First-principles data

Compound & Space group & Method & Bulk elastic modulus [GPa] \\
\hline
Cr2NiCu & No. 123 & PET-OMat-S (machine-learned potential) & 211 \\
Ba3PdSn2O9 & No. 164 & r²SCAN & 155 \\